Simulation summary

| compound | space group | theory | remark | result |
|---|---|---|---|---|
| Ba2Nb15O32 | R-3 | DFT (r2SCAN) | may be too low, without LO-TO splitting | maximum phonon wavenumber 787 cm^-1 |
| Sr₃Te₂Se | Immm, #71 | r²SCAN+rVV10 | - | maximum phonon wavenumber 182 cm^-1; highest zone-center longitudinal optical phonon frequency 182 cm^-1; phonon band centre 104 cm^-1; Debye temperature Θ_D based on the mean phonon frequency ⟨ω⟩ 200 K; max. phononic bandgap width 0 cm^-1; zero-point energy 19.4 meV per atom |
| ZrGe | Pnma | DFT (r2SCAN) | - | maximum phonon wavenumber 256 cm^-1; phonon band centre 178 cm^-1; Debye temperature Θ_D based on the mean phonon frequency ⟨ω⟩ 341 K; max. phononic bandgap width 0 cm^-1; zero-point energy 33.0 meV per atom; c_v at 298 K 0.285 J g⁻¹ K⁻¹ |
| Rb₅(HF₂)F₄·2H₂O | Pccn, #56 | DFT (r2SCAN) | - | maximum phonon wavenumber 3193 cm^-1; highest zone-center longitudinal optical phonon frequency 3193 cm^-1; phonon band centre 577 cm^-1; Debye temperature Θ_D based on the mean phonon frequency ⟨ω⟩ 1107 K; max. phononic bandgap width 1429 cm^-1; zero-point energy 107.3 meV per atom |